SrAuZn2Al (I4mm) / r²SCAN (remark: metallic, and in good metals electrons carry most of the heat) / ratio of bulk to shear moduli (K/G): 3.03 / longitudinal wave speed c_L: 3.69 km/s / transverse sound velocity: 1.77 km/s / v_m: 1.99 km/s / Debye characteristic temperature: 214 K / amorphous limit of the lattice thermal conductivity: 0.53 W/(m·K)
AgBiCoF6 (P-31c) / r2SCAN+U / ratio of bulk to shear moduli (K/G): 3.93 / longitudinal wave speed c_L: 3.24 km/s / transverse sound velocity: 1.41 km/s / v_m: 1.60 km/s / Debye characteristic temperature: 191 K / amorphous limit of the lattice thermal conductivity: 0.55 W/(m·K)
Au6Zn8In (R-3) / r²SCAN (remark: metallic, and in good metals electrons carry most of the heat) / ratio of bulk to shear moduli (K/G): 4.65 / longitudinal wave speed c_L: 3.46 km/s / transverse sound velocity: 1.41 km/s / v_m: 1.60 km/s / Debye characteristic temperature: 182 K / amorphous limit of the lattice thermal conductivity: 0.51 W/(m·K)
Y8PtCu2 (C2/m) / r²SCAN (remark: metallic, and in good metals electrons carry most of the heat) / ratio of bulk to shear moduli (K/G): 2.69 / longitudinal wave speed c_L: 3.73 km/s / transverse sound velocity: 1.86 km/s / v_m: 2.09 km/s / Debye characteristic temperature: 209 K / amorphous limit of the lattice thermal conductivity: 0.47 W/(m·K)
Hf4MnRu3 (Pmmm) / r²SCAN (remark: metallic, and in good metals electrons carry most of the heat) / ratio of bulk to shear moduli (K/G): 1.94 / longitudinal wave speed c_L: 4.99 km/s / transverse sound velocity: 2.76 km/s / v_m: 3.08 km/s / Debye characteristic temperature: 359 K / amorphous limit of the lattice thermal conductivity: 0.90 W/(m·K)
CrFe2Ni6 (Fmmm) / r²SCAN (remark: metallic, and in good metals electrons carry most of the heat) / ratio of bulk to shear moduli (K/G): 2.04 / longitudinal wave speed c_L: 6.03 km/s / transverse sound velocity: 3.28 km/s / v_m: 3.66 km/s / Debye characteristic temperature: 490 K / amorphous limit of the lattice thermal conductivity: 1.4 W/(m·K)
TiCoSi (Pnma) / r²SCAN (remark: metallic, and in good metals electrons carry most of the heat) / ratio of bulk to shear moduli (K/G): 1.76 / longitudinal wave speed c_L: 7.51 km/s / transverse sound velocity: 4.27 km/s / v_m: 4.75 km/s / Debye characteristic temperature: 603 K / amorphous limit of the lattice thermal conductivity: 1.6 W/(m·K)
SrCa3Mg8 (R3m) / r²SCAN (remark: metallic, and in good metals electrons carry most of the heat) / ratio of bulk to shear moduli (K/G): 1.45 / longitudinal wave speed c_L: 5.51 km/s / transverse sound velocity: 3.30 km/s / v_m: 3.65 km/s / Debye characteristic temperature: 353 K / amorphous limit of the lattice thermal conductivity: 0.71 W/(m·K)
Fe3Ge2O8 (P21/c) / r2SCAN+U / ratio of bulk to shear moduli (K/G): 2.06 / longitudinal wave speed c_L: 6.80 km/s / transverse sound velocity: 3.69 km/s / v_m: 4.12 km/s / Debye characteristic temperature: 549 K / amorphous limit of the lattice thermal conductivity: 1.6 W/(m·K)
Y5Ga2B8 (P4/mbm) / r²SCAN (remark: metallic, and in good metals electrons carry most of the heat) / ratio of bulk to shear moduli (K/G): 1.41 / longitudinal wave speed c_L: 6.73 km/s / transverse sound velocity: 4.06 km/s / v_m: 4.49 km/s / Debye characteristic temperature: 549 K / amorphous limit of the lattice thermal conductivity: 1.4 W/(m·K)
CaCo3V4O12 (P1) / r2SCAN+U / ratio of bulk to shear moduli (K/G): 2.07 / longitudinal wave speed c_L: 8.24 km/s / transverse sound velocity: 4.47 km/s / v_m: 4.98 km/s / Debye characteristic temperature: 690 K / amorphous limit of the lattice thermal conductivity: 2.1 W/(m·K)
Gd(OH)2Cl (P21/m) / r²SCAN / ratio of bulk to shear moduli (K/G): 2.06 / longitudinal wave speed c_L: 4.17 km/s / transverse sound velocity: 2.26 km/s / v_m: 2.52 km/s / Debye characteristic temperature: 328 K / amorphous limit of the lattice thermal conductivity: 0.92 W/(m·K)
La8AsTe4S3 (R-3m) / r2SCAN+rVV10 (remark: metallic, and in good metals electrons carry most of the heat) / ratio of bulk to shear moduli (K/G): 1.86 / longitudinal wave speed c_L: 4.37 km/s / transverse sound velocity: 2.44 km/s / v_m: 2.72 km/s / Debye characteristic temperature: 261 K / amorphous limit of the lattice thermal conductivity: 0.53 W/(m·K)
NbPtZn (Immm) / r²SCAN (remark: metallic, and in good metals electrons carry most of the heat) / ratio of bulk to shear moduli (K/G): 2.50 / longitudinal wave speed c_L: 4.92 km/s / transverse sound velocity: 2.51 km/s / v_m: 2.82 km/s / Debye characteristic temperature: 338 K / amorphous limit of the lattice thermal conductivity: 0.90 W/(m·K)
Gd6Mg23C (Fm-3m) / r²SCAN (remark: metallic, and in good metals electrons carry most of the heat) / ratio of bulk to shear moduli (K/G): 1.58 / longitudinal wave speed c_L: 4.73 km/s / transverse sound velocity: 2.77 km/s / v_m: 3.07 km/s / Debye characteristic temperature: 317 K / amorphous limit of the lattice thermal conductivity: 0.68 W/(m·K)
CaScSi3O8(OH) (P-1) / r²SCAN / ratio of bulk to shear moduli (K/G): 1.65 / longitudinal wave speed c_L: 7.24 km/s / transverse sound velocity: 4.19 km/s / v_m: 4.65 km/s / Debye characteristic temperature: 613 K / amorphous limit of the lattice thermal conductivity: 1.7 W/(m·K)
Sr4Cu2Al3 (C2/m) / r²SCAN (remark: metallic, and in good metals electrons carry most of the heat) / ratio of bulk to shear moduli (K/G): 1.83 / longitudinal wave speed c_L: 3.71 km/s / transverse sound velocity: 2.09 km/s / v_m: 2.32 km/s / Debye characteristic temperature: 227 K / amorphous limit of the lattice thermal conductivity: 0.47 W/(m·K)
Na6Hf2O7 (P-1) / r²SCAN / ratio of bulk to shear moduli (K/G): 1.55 / longitudinal wave speed c_L: 5.51 km/s / transverse sound velocity: 3.25 km/s / v_m: 3.60 km/s / Debye characteristic temperature: 457 K / amorphous limit of the lattice thermal conductivity: 1.2 W/(m·K)
ZrMoB2 (Amm2) / r²SCAN (remark: metallic, and in good metals electrons carry most of the heat) / ratio of bulk to shear moduli (K/G): 1.34 / longitudinal wave speed c_L: 8.04 km/s / transverse sound velocity: 4.92 km/s / v_m: 5.43 km/s / Debye characteristic temperature: 712 K / amorphous limit of the lattice thermal conductivity: 1.9 W/(m·K)
EuHgSnS4 (Ama2) / r2SCAN+rVV10 / ratio of bulk to shear moduli (K/G): 2.02 / longitudinal wave speed c_L: 3.52 km/s / transverse sound velocity: 1.92 km/s / v_m: 2.14 km/s / Debye characteristic temperature: 218 K / amorphous limit of the lattice thermal conductivity: 0.48 W/(m·K)
HfTi4Ir (C2/m) / r²SCAN (remark: metallic, and in good metals electrons carry most of the heat) / ratio of bulk to shear moduli (K/G): 1.96 / longitudinal wave speed c_L: 5.11 km/s / transverse sound velocity: 2.81 km/s / v_m: 3.14 km/s / Debye characteristic temperature: 362 K / amorphous limit of the lattice thermal conductivity: 0.90 W/(m·K)
SrTa2S6 (C2/m) / r2SCAN+rVV10 / ratio of bulk to shear moduli (K/G): 2.49 / longitudinal wave speed c_L: 3.95 km/s / transverse sound velocity: 2.02 km/s / v_m: 2.26 km/s / Debye characteristic temperature: 229 K / amorphous limit of the lattice thermal conductivity: 0.52 W/(m·K)
Y2Pd5Si2 (P4/mmm) / r²SCAN (remark: metallic, and in good metals electrons carry most of the heat) / ratio of bulk to shear moduli (K/G): 2.42 / longitudinal wave speed c_L: 5.12 km/s / transverse sound velocity: 2.64 km/s / v_m: 2.96 km/s / Debye characteristic temperature: 342 K / amorphous limit of the lattice thermal conductivity: 0.87 W/(m·K)
Ca2BiNbO6 (Cmc21) / r²SCAN / ratio of bulk to shear moduli (K/G): 2.25 / longitudinal wave speed c_L: 4.35 km/s / transverse sound velocity: 2.30 km/s / v_m: 2.57 km/s / Debye characteristic temperature: 308 K / amorphous limit of the lattice thermal conductivity: 0.80 W/(m·K)
La4Ga3Ge (Pmm2) / r²SCAN (remark: metallic, and in good metals electrons carry most of the heat) / ratio of bulk to shear moduli (K/G): 1.68 / longitudinal wave speed c_L: 3.90 km/s / transverse sound velocity: 2.24 km/s / v_m: 2.49 km/s / Debye characteristic temperature: 245 K / amorphous limit of the lattice thermal conductivity: 0.51 W/(m·K)
Tl4Ni7(PO4)6 (Cm) / r2SCAN+U / ratio of bulk to shear moduli (K/G): 2.07 / longitudinal wave speed c_L: 5.25 km/s / transverse sound velocity: 2.85 km/s / v_m: 3.18 km/s / Debye characteristic temperature: 411 K / amorphous limit of the lattice thermal conductivity: 1.1 W/(m·K)
Mg2CoV2O8 (Cmce) / r2SCAN+U / ratio of bulk to shear moduli (K/G): 1.85 / longitudinal wave speed c_L: 7.39 km/s / transverse sound velocity: 4.15 km/s / v_m: 4.62 km/s / Debye characteristic temperature: 618 K / amorphous limit of the lattice thermal conductivity: 1.8 W/(m·K)
VNi9Sn2 (P4/mmm) / r²SCAN (remark: metallic, and in good metals electrons carry most of the heat) / ratio of bulk to shear moduli (K/G): 2.20 / longitudinal wave speed c_L: 5.85 km/s / transverse sound velocity: 3.11 km/s / v_m: 3.48 km/s / Debye characteristic temperature: 453 K / amorphous limit of the lattice thermal conductivity: 1.3 W/(m·K)
Rh5PdPt6 (Immm) / r²SCAN (remark: metallic, and in good metals electrons carry most of the heat) / ratio of bulk to shear moduli (K/G): 2.39 / longitudinal wave speed c_L: 4.61 km/s / transverse sound velocity: 2.39 km/s / v_m: 2.67 km/s / Debye characteristic temperature: 325 K / amorphous limit of the lattice thermal conductivity: 0.87 W/(m·K)